Simulation summary

- amorphous B61Al39 oxide: r2SCAN (remark: a learned potential made the glass) static dielectric constant ε0 5.09
- a-Al17.6Ti11.3Ta6.3O64.8: r2SCAN (remark: a learned potential made the glass) static dielectric constant ε0 14.965
- a-Si21.8Y13.9Al1.9O53.1N9.4: r2SCAN (remark: a learned potential made the glass) static dielectric constant ε0 9.53
- a-Zn25.9Sn9.9In7.3O56.8: r2SCAN (remark: a learned potential made the glass) static dielectric constant ε0 15.095
- a-Si33.9Zr6.9O14.2N45: r2SCAN (remark: a learned potential made the glass) static dielectric constant ε0 10.042
- a-Nb22Te7.7O70.3: r2SCAN (remark: a learned potential made the glass) static dielectric constant ε0 25.721
- amorphous As42Sb7S38Se13: r2SCAN (remark: a learned potential made the glass) static dielectric constant ε0 12.2
- a-Zn23.2Sn12.6In6.3O57.9: r2SCAN (remark: a learned potential made the glass) static dielectric constant ε0 13.609
- SiAlOxNy glass (Si:Al = 94:6, O:N = 12:88): r2SCAN (remark: a learned potential made the glass) static dielectric constant ε0 7.684
- a-Zr17Ta11.2Y3.9O67.9: r2SCAN (remark: a learned potential made the glass) static dielectric constant ε0 19.935
- a-Al22.2Si8.1Ti6.7O63: r2SCAN (remark: a learned potential made the glass) static dielectric constant ε0 8.863
- a-Hf26.4Y7.5Zr5.5O32.2N28.5: r2SCAN (remark: a learned potential made the glass) static dielectric constant ε0 24.405
- amorphous Zr67Y33 oxide: r2SCAN (remark: a learned potential made the glass) static dielectric constant ε0 22.009
- a-Si30.3Ca4.5O65.2: r2SCAN (remark: a learned potential made the glass) static dielectric constant ε0 5.00
- amorphous germanium-silicon-arsenic-selenium (20 at.% Ge, 12 at.% Si, 5 at.% As and 63 at.% Se): r2SCAN (remark: a learned potential made the glass) static dielectric constant ε0 8.644
- a-Ga30.8Al9.2O60: r2SCAN (remark: a learned potential made the glass) static dielectric constant ε0 10.854
- a-Si34.3Y5.6O26.5N33.7: r2SCAN (remark: a learned potential made the glass) static dielectric constant ε0 8.951
- a-Al13.4B9.3Si8.2Ge6.3O62.9: r2SCAN (remark: a learned potential made the glass) static dielectric constant ε0 5.337
- amorphous In67Zn33 oxide: r2SCAN (remark: a learned potential made the glass) static dielectric constant ε0 15.196
- a-Zr25.8La9.1O65.2: r2SCAN (remark: a learned potential made the glass) static dielectric constant ε0 23.879
- a-Al22.6Hf10Ti4.5O62.9: r2SCAN (remark: a learned potential made the glass) static dielectric constant ε0 13.283
- a-In28.5Si7.7Ga2.3O61.5: r2SCAN (remark: a learned potential made the glass) static dielectric constant ε0 14.111
- a-Hf18.8Sc17.4O63.8: r2SCAN (remark: a learned potential made the glass) static dielectric constant ε0 20.5
- a-Si23.1Ge6.8B4.1O66: r2SCAN (remark: a learned potential made the glass) static dielectric constant ε0 4.000